{"compound": "Ti3Be4B4", "space_group": "I4/mmm, no. 139", "method": "GGA-PBEsol", "net moment per formula unit [μB]": 0.00}
{"compound": "MgGaPSe", "space_group": "R3m, no. 160", "method": "r²SCAN+rVV10", "magnetic moment [μB/formula unit]": 0.00}